Simulation summary

CsNpBr$_{6}$ [C2/c] by r2SCAN+rVV10 → effective valence band density of states (300 K) 2.5e+20 cm^-3, separation of the two highest valence bands in the VBM spin channel 0.00 eV, energy spacing ΔE between the α- and β-spin valence-band tops 0.47 eV
CuBaF3 [Pm-3m] by PET-MAD-S 1.6 (machine-learned potential) → enthalpy of formation -2.84 eV atom⁻¹
Li3UO4 [Pmmm] by r²SCAN (remark: doubtful: it includes the strain energy of another functional's geometry) → E − E(I4/mmm ordering) 189.7 meV atom⁻¹
InGa2Al2N5 [I4mm], (110) surface, 8.6 Å film by HSE12 → surface EA 2.83 eV
Fe$_{7}$Pt [Cmmm], -2% equibiaxial strain in (010) by MEAM (force field) (remark: doubtful: it relaxed to a cell whose proportions differ from the given one's by over 8%) → average volume per atom 12.0 Å^3/atom
Bi$_{5}$CuS$_{8}$ [C2] by HSE06 with spin–orbit coupling → thermopower S (undoped, T = 300 K) -271 μV K⁻¹, thermopower S (undoped, T = 600 K) -143 μV K⁻¹, thermopower S (undoped, T = 900 K) -100 μV K⁻¹
Ba$_{2}$Pd$_{3}$AgGe$_{4}$ [P$\bar{4}$m2] by r²SCAN → L* value 83, CIELAB a* (+ red, − green) -5, color parameter b* 21, CIELAB chroma 22
K$_{3}$TaSeTe$_{3}$ [R3m] by MACE-MPA-0 (machine-learned potential) → modulus of rigidity (Hill average) 5.64 GPa, VRH Young's modulus 14.93 GPa, C$_{11}$ 21.83 GPa, C$_{12}$ 9.67 GPa, C$_{13}$ 9.29 GPa, C$_{33}$ 27.60 GPa
CsAs$_{2}$Se$_{3}$ [Pnma] by r2SCAN+rVV10 with HSE06 band edges (remark: only lower bounds) → n-type pinning energy below the conduction band minimum 0.42 eV
RuSi$_{2}$ [Cmce], n-type carriers by HSE06 with spin–orbit coupling → maximum power factor per unit relaxation time (PF/τ) at 300 K 9.9 ×10¹⁰ W/(m K² s), maximum power factor per unit relaxation time (PF/τ) at 600 K 28 ×10¹⁰ W/(m K² s), maximum power factor per unit relaxation time (PF/τ) at 900 K 43 ×10¹⁰ W/(m K² s)
SrLaCoRuO$_{6}$ [Pc] by HSE06 → highest Co on-site moment magnitude within atom-centered spheres 2.61 Bohr magnetons, highest Ru on-site moment magnitude within atom-centered spheres 1.63 Bohr magnetons, highest O on-site moment magnitude within atom-centered spheres 0.15 Bohr magnetons
FeV$_{4}$S$_{8}$ [P6$_{3}$/mmc] by HSE06 → calculated bandgap 0.82 eV
Ca2EuRuO6 [Pc] by r²SCAN → electron effective mass in a direction tilted 3 degrees from the a axis 9.7 m_0, electron effective mass at 3° from the normal to the ab plane 43 m_0
Ba$_{3}$Mn$_{2}$IrO$_{9}$(10$\bar{1}$4) [R$\bar{3}$m], outermost layer a half layer of O, subsurface Ba, from the bulk band edges by r²SCAN → surface EA 3.60 eV
Rb$_{2}$Li$_{2}$HfTe$_{4}$ [C222] by HSE06 → calculated bandgap 2.43 eV
BaAu$_{2}$SiSe$_{4}$ [I222], T = 600 K by r2SCAN+rVV10 → median heat-carrier MFP 4.5 nm, median group velocity of heat-carrying phonons 1.1 km/s, median relaxation time τ of the heat carriers 4.0 ps
CaMnO$_{2}$ [Pmmn], (2,2) superlattice by HSE06 → net magnetic moment μ 1.25 μB/atom
Zr$_{2}$NiRhCu$_{2}$In$_{2}$ [P$\bar{4}$m2] by r²SCAN → electronic density of states at the Fermi level N(E$_{F}$) 0.62 per eV per atom
Ca$_{3}$Zn$_{4}$Ge$_{2}$ [C2/m] by r²SCAN → absorptive part of the interband relative permittivity at 0.5 eV 12, absorptive part of the interband relative permittivity at 0.75 eV 13, absorptive part of the interband relative permittivity at 1 eV 14, absorptive part of the interband relative permittivity at 1.25 eV 26, absorptive part of the interband relative permittivity at 1.5 eV 28, absorptive part of the interband relative permittivity at 2 eV 19
CaPdZnGe$_{2}$ [I$\bar{4}$m2] by r²SCAN → bulk modulus K 86 GPa
sodium monouranate [Pccn] by r²SCAN → calculated bandgap 2.27 eV
PbMg$_{3}$(CO$_{3}$)$_{4}$ [R32] by r²SCAN → enthalpy of formation -2.02 eV atom⁻¹
Bi2ZnSe4 [C2/m] by r2SCAN+rVV10 → electron effective mass m$_{e}$* along the b direction 0.16 m_0, m$_{e}$* at 2° from c 0.30 m_0, effective electron mass at 2° to the a* axis 0.65 m_0
Sr$_{2}$Sc$_{2}$Sn$_{2}$O [I4/mmm] by r²SCAN → enthalpy of formation -1.53 eV atom⁻¹
AmSe [Fm-3m] by r2SCAN+rVV10 → calculated band gap including spin-orbit coupling 0.00 eV
EuBiW$_{2}$O$_{9}$ [Pnma] by r²SCAN → Eu magnetic moment 5.93 Bohr magnetons
rubidium pentasulfide [P2$_{1}$2$_{1}$2$_{1}$] by r2SCAN+rVV10 and r2SCAN → Fröhlich coupling constant α for electrons 3.32, electron-polaron binding energy E$_{b}$ 51 meV, polaron mass for electrons 2.6 m_0, average LO phonon energy 15 meV
Sr$_{2}$Ag$_{2}$NiO$_{2}$Se$_{2}$ [I4/mmm] by r²SCAN → mean atoms-in-molecules (AIM) charge on Ag 0.24 e, mean atoms-in-molecules (AIM) charge on Sr 1.54 e, mean atoms-in-molecules (AIM) charge on Ni 1.11 e, mean atoms-in-molecules (AIM) charge on O -1.38 e, mean atoms-in-molecules (AIM) charge on Se -0.97 e
BeHgS$_{2}$ [Pna2$_{1}$] by PBEsol → average volume per atom 18.8 Å^3/atom
Zr$_{6}$IrSe$_{2}$ [P$\bar{6}$2m] by r²SCAN → elastic modulus c$_{11}$ 210 GPa, elastic modulus c$_{12}$ 89.6 GPa, elastic modulus c$_{13}$ 93.3 GPa, elastic modulus c$_{33}$ 209 GPa, elastic modulus c$_{44}$ 75.9 GPa
Li$_{12}$Mg$_{3}$Si$_{4}$ [I$\bar{4}$3d] by r²SCAN → shear modulus μ 37.5 GPa, Young's modulus 85 GPa
O1-nickel dioxide, Cu interstitial (Cu$_{\mathrm{i}}$) by r2SCAN+rVV10 with HSE06 band edges (remark: further charges may be stable) → (+/2+) double donor level above the valence band 1.30 eV, (+/2+) double donor level below the conduction band 1.18 eV